Calculated properties

Task: estimate the r²SCAN with HSE06 band edges result for interstitial O in Tb3WO6(BO3) (P63) (in the growth that favours it most).
Answer: E_f(q = +2, E_F = E_VBM) 0.55 eV, E_f(q = +1, E_F = E_VBM) 1.19 eV, E_f(q = 0, E_F = E_VBM) 2.31 eV, E_f(q = -1, E_F = E_VBM) 5.40 eV and E_f(q = -2, E_F = E_VBM) 8.16 eV

Task: estimate the r²SCAN with HSE06 band edges result for an interstitial H atom (H_i) in InAuS (No. 14) (at the allowed chemical potentials that minimize its formation energy) (remark: further charges may be stable).
Answer: E_f(q = +1, E_F = E_VBM) 0.59 eV, E_f(q = 0, E_F = E_VBM) 1.90 eV and E_f(q = -1, E_F = E_VBM) 3.12 eV

Task: estimate the r²SCAN with HSE06 band edges result for Li on the Mg site (LiMg) in ordered MgSiAs0.5P1.5 (No. 5) (at the allowed chemical potentials that minimize its formation energy).
Answer: E_f(q = +1, E_F = E_VBM) 2.03 eV, E_f(q = 0, E_F = E_VBM) 1.48 eV and E_f(q = -1, E_F = E_VBM) 1.64 eV

Task: estimate the r²SCAN with HSE06 band edges result for Mg on the Cu site (MgCu) in wurtzite-stannite HgCu2SiSe4 (at the allowed chemical potentials that minimize its formation energy) (remark: further charges may be stable).
Answer: E_f(q = +1, E_F = E_VBM) -0.08 eV and E_f(q = 0, E_F = E_VBM) 0.95 eV

Task: estimate the r²SCAN with HSE06 band edges result for Ga on Ge's site in AgGaGeS4 (I-4) (in the growth that favours it most) (remark: further charges may be stable).
Answer: E_f(q = +1, E_F = E_VBM) 1.29 eV, E_f(q = 0, E_F = E_VBM) 0.98 eV and E_f(q = -1, E_F = E_VBM) 1.61 eV

Task: estimate the r²SCAN with HSE06 band edges result for Cl on the O site (ClO) in Mo2Zn3O9 (No. 11) (at (0.58, 0.25, 0.16), Wyckoff 2e, for the growth condition that minimizes the defect's E_f).
Answer: E_f(q = +1, E_F = E_VBM) -1.04 eV and E_f(q = 0, E_F = E_VBM) 2.07 eV

Task: estimate the r²SCAN with HSE06 band edges result for Si on the Ga site (SiGa) in AlGaO3 (No. 33) (4a site, fractional coordinates 0.18, 0.15, 0, growth limit where the defect forms most readily) (remark: further charges may be stable).
Answer: E_f(q = +1, E_F = E_VBM) -3.00 eV

Q: What does r²SCAN with HSE06 band edges give for F on the O site (FO) in BaGeTeO6 (No. 149) (at the allowed chemical potentials that minimize its formation energy) (remark: further charges may be stable)?
A: The E_f(q = +1, E_F = E_VBM) is -1.99 eV, the E_f(q = 0, E_F = E_VBM) is 1.82 eV and the E_f(q = -1, E_F = E_VBM) is 5.53 eV.

Task: estimate the r²SCAN with HSE06 band edges result for a S-on-In antisite (SIn) in InAg2BS4 (No. 82) (at the allowed chemical potentials that minimize its formation energy) (remark: further charges may be stable).
Answer: E_f(q = 0, E_F = E_VBM) 2.15 eV, E_f(q = -1, E_F = E_VBM) 2.88 eV, E_f(q = -2, E_F = E_VBM) 4.60 eV and E_f(q = -3, E_F = E_VBM) 6.19 eV

Task: estimate the r²SCAN with HSE06 band edges result for Be on the B site (BeB) in zinc-blende BP (No. 216) (at the allowed chemical potentials that minimize its formation energy).
Answer: E_f(q = 0, E_F = E_VBM) 1.59 eV and E_f(q = -1, E_F = E_VBM) 1.80 eV

Task: estimate the r²SCAN with HSE06 band edges result for Dy on Ba's site in Ba2DySbO6 (Fm-3m) (in the growth that favours it most) (remark: further charges may be stable).
Answer: E_f(q = +1, E_F = E_VBM) -0.98 eV, E_f(q = -1, E_F = E_VBM) 7.49 eV, E_f(q = -2, E_F = E_VBM) 12.62 eV and E_f(q = -3, E_F = E_VBM) 16.64 eV

Task: estimate the r²SCAN with HSE06 band edges result for Li on the Cd site (LiCd) in CdGeAsP (No. 24) (at the allowed chemical potentials that minimize its formation energy).
Answer: E_f(q = +1, E_F = E_VBM) 1.39 eV, E_f(q = 0, E_F = E_VBM) 0.97 eV and E_f(q = -1, E_F = E_VBM) 0.99 eV

Q: What does r²SCAN with HSE06 band edges give for N on the O site (NO) in ordered Sn0.75Ge0.25O2 (No. 71) (4h site at (0, 0.2, 0.5), under the most favorable growth conditions for the defect)?
A: The E_f(q = +2, E_F = E_VBM) is 1.33 eV, the E_f(q = 0, E_F = E_VBM) is 2.63 eV and the E_f(q = -1, E_F = E_VBM) is 4.96 eV.

Task: estimate the r²SCAN with HSE06 band edges result for a Zn-on-Cd antisite (ZnCd) in ordered Cd0.2Zn0.8Se (No. 119) (at the allowed chemical potentials that minimize its formation energy).
Answer: E_f(q = 0, E_F = E_VBM) -0.03 eV

Task: estimate the r²SCAN with HSE06 band edges result for Mg on the Sc site (MgSc) in Sc2Se3O9 (No. 176) (at the allowed chemical potentials that minimize its formation energy) (remark: further charges may be stable).
Answer: E_f(q = 0, E_F = E_VBM) 1.36 eV and E_f(q = -1, E_F = E_VBM) 2.92 eV

Task: estimate the r²SCAN+rVV10 with HSE06 band edges result for interstitial Au in YAuS2 (R-3m) (in the growth that favours it most).
Answer: E_f(q = +2, E_F = E_VBM) 0.59 eV, E_f(q = +1, E_F = E_VBM) -0.12 eV and E_f(q = -1, E_F = E_VBM) 3.61 eV

Task: estimate the r²SCAN with HSE06 band edges result for As on the P site (AsP) in α-FeP4 (No. 14) (at (0.07, 0.72, 0.86), Wyckoff 4e, for the growth condition that minimizes the defect's E_f).
Answer: E_f(q = 0, E_F = E_VBM) 0.20 eV

Task: estimate the r²SCAN with HSE06 band edges result for O on the P site (OP) in MgSiAsP (No. 24) (at the allowed chemical potentials that minimize its formation energy).
Answer: E_f(q = +1, E_F = E_VBM) 1.43 eV, E_f(q = 0, E_F = E_VBM) 2.38 eV and E_f(q = -1, E_F = E_VBM) 3.58 eV

Task: estimate the r²SCAN with HSE06 band edges result for a N-on-Al antisite (NAl) in ordered In0.5Al0.5N (No. 26) (Δμ from equilibrium with the host's decomposition products).
Answer: E_f(q = +1, E_F = E_VBM) 4.88 eV, E_f(q = 0, E_F = E_VBM) 6.36 eV, E_f(q = -1, E_F = E_VBM) 9.02 eV and E_f(q = -2, E_F = E_VBM) 11.23 eV

Q: What does r²SCAN with HSE06 band edges give for Ga vacancy in GaGeO3 (P-31m) (in the growth that favours it most)?
A: The E_f(q = -2, E_F = E_VBM) is 10.84 eV and the E_f(q = -3, E_F = E_VBM) is 13.35 eV.

Q: What does r²SCAN with HSE06 band edges give for Co on the Zn site (Co_Zn) in VZnAgO4 (No. 82) (Δμ from equilibrium with the host's decomposition products) (remark: further charges may be stable)?
A: The E_f(q = +1, E_F = E_VBM) is -0.34 eV, the E_f(q = 0, E_F = E_VBM) is 0.92 eV and the E_f(q = -1, E_F = E_VBM) is 4.87 eV.

Q: What does r²SCAN with HSE06 band edges give for Zr on the La site (ZrLa) in AlLa3O6 (No. 36) (8b lattice site, (x, y, z) = (0.19, 0.39, 0.04), growth limit where this defect forms most easily)?
A: The E_f(q = +1, E_F = E_VBM) is -2.95 eV, the E_f(q = 0, E_F = E_VBM) is 2.00 eV and the E_f(q = -1, E_F = E_VBM) is 6.96 eV.

Q: What does r²SCAN with HSE06 band edges give for a N-on-Ga antisite (NGa) in CuAu-ordered Ga0.5Al0.5N (at the allowed chemical potentials that minimize its formation energy)?
A: The E_f(q = +2, E_F = E_VBM) is 6.13 eV, the E_f(q = +1, E_F = E_VBM) is 7.13 eV, the E_f(q = 0, E_F = E_VBM) is 9.28 eV, the E_f(q = -1, E_F = E_VBM) is 11.65 eV and the E_f(q = -2, E_F = E_VBM) is 15.58 eV.

Q: What does r²SCAN+rVV10 with HSE06 band edges give for O on the Br site (OBr) in ZnBr2 (No. 142) (16d (0, 0.25, 0.0), at the defect's most favourable chemical potentials)?
A: The E_f(q = 0, E_F = E_VBM) is 2.62 eV and the E_f(q = -1, E_F = E_VBM) is 4.52 eV.